Simulation summary

According to DFT-r2SCAN, the Ca-Ir-Zn compound CaIrZn in C2/m has a states at the Fermi level of 0.20 per eV per atom. At the r2SCAN+rVV10 level, RbLa2Cl6 in C2/c shows a states at the Fermi level of 0.11 per eV per atom. According to DFT-r2SCAN, the Hf-Nb-Ru compound Hf₂NbRu₃ in P4/mmm has a states at the Fermi level of 0.57 per eV per atom. At the DFT-r2SCAN level, W₂Mo₃Si₃ (tungsten molybdenum silicide) in Ibam shows a states at the Fermi level of 0.47 per eV per atom. According to r2SCAN+rVV10, La₅Y₃As₈ (lanthanum yttrium arsenide) in R-3m has a states at the Fermi level of 0.050 per eV per atom. According to DFT-r2SCAN, Ta3Nb4Mo in P4/mmm has a states at the Fermi level of 1.19 per eV per atom. At the DFT-r2SCAN level, the Sr-In-Al compound SrIn₃Al in I4mm shows a states at the Fermi level of 0.19 per eV per atom. According to DFT-r2SCAN, Au2PdSn in F-43m has a states at the Fermi level of 0.39 per eV per atom. At the DFT-r2SCAN level, Hf₄Ir₇Si₆ (hafnium iridium silicide) in Im-3m shows a states at the Fermi level of 0.20 per eV per atom. At the DFT-r2SCAN level, the Y-Zn-In compound Y₆Zn₅In in Immm shows a states at the Fermi level of 0.83 per eV per atom. At the DFT-r2SCAN level, Ba₂Pt₆AlSi (barium platinum aluminum silicide) in R-3m shows a states at the Fermi level of 0.58 per eV per atom. According to r2SCAN+rVV10, CsRb2Pa3S8 in Cm has a states at the Fermi level of 0.38 per eV per atom. At the DFT-r2SCAN level, the La-Sc-In compound La₂ScIn in I4/mmm shows a states at the Fermi level of 0.98 per eV per atom. At the DFT-r2SCAN level, Ca2Ga3Al in Cm shows a states at the Fermi level of 0.26 per eV per atom. At the DFT-r2SCAN level, the Sc-Mo compound Sc₃Mo in Pnma shows a states at the Fermi level of 0.68 per eV per atom. According to DFT-r2SCAN, Ca2Ru2Zn in Immm has a states at the Fermi level of 0.36 per eV per atom. At the DFT-r2SCAN level, Pd₁₆Se₇ (palladium selenide) in I-43m shows a states at the Fermi level of 0.69 per eV per atom. According to r2SCAN+U, Na₄AgCu₃F₁₂ (sodium silver copper fluoride) in Im-3 has a states at the Fermi level of 0.72 per eV per atom. According to DFT-r2SCAN, the Ca-Pt-Ag compound Ca₃Pt₂Ag in P4/mmm has a states at the Fermi level of 0.27 per eV per atom. At the DFT-r2SCAN level, the U-Pd-Al compound UPd₂Al₃ in P6/mmm shows a states at the Fermi level of 0.31 per eV per atom. According to DFT-r2SCAN, YSc₂P₃ (yttrium scandium phosphide) in P-3m1 has a states at the Fermi level of 0.096 per eV per atom. At the r2SCAN+rVV10 level, Ti₂F₁₃ (titanium fluoride) in P-1 shows a states at the Fermi level of 0.53 per eV per atom. At the DFT-r2SCAN level, La2PtZnIn in P21/m shows a states at the Fermi level of 0.56 per eV per atom. According to DFT-r2SCAN, HfTaB₂ (hafnium tantalum boride) in Amm2 has a states at the Fermi level of 0.30 per eV per atom.